PBEsol+DMFT run on MgRhN (P42/mmc) finished: Sommerfeld coefficient γ = 2.886 mJ/(mol K²)
DFT-r2SCAN run on Rb2NaZnF6 (Fm-3m) finished: E_above_hull = 0.0 meV per atom, cohesive energy (E_coh) = 3.58 eV/atom, DOS at the Fermi level = 0.63 per eV per atom, unrenormalized Sommerfeld coefficient γ0 = 14.9 mJ/(mol K²), D_calc = 4.17 g/cm^3
DFT-r2SCAN run on Ti3Ni3Rh (P63/m) finished: E_above_hull = 90 meV per atom, cohesive energy (E_coh) = 5.24 eV/atom, DOS at the Fermi level = 0.76 per eV per atom, unrenormalized Sommerfeld coefficient γ0 = 12.46 mJ/(mol K²), D_calc = 7.55 g/cm^3
DFT-r2SCAN run on MnAu3 (I4/mmm) finished: E_above_hull = 16 meV per atom, cohesive energy (E_coh) = 3.60 eV/atom, DOS at the Fermi level = 0.35 per eV per atom, unrenormalized Sommerfeld coefficient γ0 = 3.28 mJ/(mol K²), D_calc = 15.77 g/cm^3, ΔEf with SOC = -0.232 eV/atom